Computed values

Q: What does DFT-r2SCAN give for Zr₅Ge₂Sb (space group I4/mcm, no. 140)?
A: The Fermi-level density of states is 0.81 per eV per atom.

Task: estimate the PBEsol+U, on the structure from r2SCAN+U result for Fe₅(PO₄)₄ (space group P1̄, no. 2).
Answer: clamped-ion dielectric permittivity ε(∞) 3.82

Task: estimate the DFT-r2SCAN result for RbKZnH4 (space group Cmcm).
Answer: E_hull 28 meV atom⁻¹, cohesive energy 2.07 eV atom⁻¹ and density 2.52 g/cm3

Task: estimate the DFT-r2SCAN result for KHAs2O6 (space group P21/c).
Answer: E_hull 0.0 meV atom⁻¹, cohesive energy 4.06 eV atom⁻¹ and density 3.53 g/cm3